First-principles data

Formula & Symmetry & Functional & Result \\
\hline
Ca$_2$VO$_4$ & No. 55 & r2SCAN+U & electron effective mass for density of states calculations 9.7 m_0; effective density of states in the conduction band at room temperature 7.6e+20 per cm³; CB1–CB2 separation within the CBM spin channel 0.00 eV; energy of the opposite-spin conduction band minimum above the CBM 0.67 eV; m$_h$* 2.7 m_0; density-of-states mass m$_d$* for holes 6.9 m_0 \\
Fr$_2$AmO$_4$ & No. 139 & DFT-r2SCAN & electron effective mass for density of states calculations 8.4 m_0; effective density of states in the conduction band at room temperature 6.1e+20 per cm³; CB1–CB2 separation within the CBM spin channel 0.19 eV; m$_h$* 4.9 m_0; density-of-states mass m$_d$* for holes 7.3 m_0; effective valence band density of states (300 K) 5e+20 per cm³ \\
Pb$_3$(AsO$_4$)$_2$ & No. 14 & DFT-r2SCAN & electron effective mass for density of states calculations 7.0 m_0; effective density of states in the conduction band at room temperature 4.6e+20 per cm³; energy separation to the next conduction band 0.00 eV; m$_h$* 2.5 m_0; density-of-states mass m$_d$* for holes 5.8 m_0; effective valence band density of states (300 K) 3.5e+20 per cm³ \\
CuBeGaSe$_3$ & No. 8 & DFT-r2SCAN & electron effective mass for density of states calculations 0.17 m_0; effective density of states in the conduction band at room temperature 1.8e+18 per cm³; energy separation to the next conduction band 1.48 eV; m$_h$* 0.75 m_0; density-of-states mass m$_d$* for holes 2.4 m_0; effective valence band density of states (300 K) 9.5e+19 per cm³ \\
C$_{14}$H$_{13}$ClO$_4$ & No. 2 & r2SCAN+rVV10 & electron effective mass for density of states calculations 10 m_0; effective density of states in the conduction band at room temperature 8.4e+20 per cm³; energy separation to the next conduction band 0.09 eV; m$_h$* 9.7 m_0; density-of-states mass m$_d$* for holes 6.2 m_0; effective valence band density of states (300 K) 3.8e+20 per cm³ \\
Rb$_2$NaInH$_6$ & No. 225 & DFT-r2SCAN & electron effective mass for density of states calculations 0.36 m_0; effective density of states in the conduction band at room temperature 5.4e+18 per cm³; energy separation to the next conduction band 3.93 eV; m$_h$* 0.89 m_0; density-of-states mass m$_d$* for holes 2.0 m_0; effective valence band density of states (300 K) 6.9e+19 per cm³ \\
InVO$_4$ & No. 141 & DFT-r2SCAN & electron effective mass for density of states calculations 4.2 m_0; effective density of states in the conduction band at room temperature 2.1e+20 per cm³; energy separation to the next conduction band 0.58 eV; m$_h$* 3.9 m_0; density-of-states mass m$_d$* for holes 4.2 m_0; effective valence band density of states (300 K) 2.2e+20 per cm³ \\
KAcTe2 & R-3m & r2SCAN+rVV10 & electron effective mass for density of states calculations 1.3 m_0; effective density of states in the conduction band at room temperature 3.5e+19 per cm³; energy separation to the next conduction band 1.85 eV; m$_h$* 1.0 m_0; density-of-states mass m$_d$* for holes 1.6 m_0; effective valence band density of states (300 K) 5.2e+19 per cm³ \\
RbGa$_3$(SeO$_3$)$_2$F$_6$ & No. 186 & DFT-r2SCAN & electron effective mass for density of states calculations 10 m_0; effective density of states in the conduction band at room temperature 8.5e+20 per cm³; energy separation to the next conduction band 0.00 eV; m$_h$* 14 m_0; density-of-states mass m$_d$* for holes 10 m_0; effective valence band density of states (300 K) 8e+20 per cm³ \\
Ca2CrRuO6 & C2/m & r2SCAN+U & electron effective mass for density of states calculations 2.7 m_0; effective density of states in the conduction band at room temperature 1.1e+20 per cm³; CB1–CB2 separation within the CBM spin channel 0.14 eV; energy of the opposite-spin conduction band minimum above the CBM 1.27 eV; m$_h$* 3.5 m_0; density-of-states mass m$_d$* for holes 5.1 m_0 \\
LaCu$_3$S$_3$ & No. 148 & DFT-r2SCAN & electron effective mass for density of states calculations 2.1 m_0; effective density of states in the conduction band at room temperature 7.7e+19 per cm³; energy separation to the next conduction band 0.24 eV; m$_h$* 0.90 m_0; density-of-states mass m$_d$* for holes 1.7 m_0; effective valence band density of states (300 K) 5.4e+19 per cm³ \\
SrGe$_2$F$_6$ & No. 12 & r2SCAN+rVV10 & electron effective mass for density of states calculations 1.5 m_0; effective density of states in the conduction band at room temperature 4.4e+19 per cm³; energy separation to the next conduction band 0.70 eV; m$_h$* 4.2 m_0; density-of-states mass m$_d$* for holes 7.8 m_0; effective valence band density of states (300 K) 5.5e+20 per cm³ \\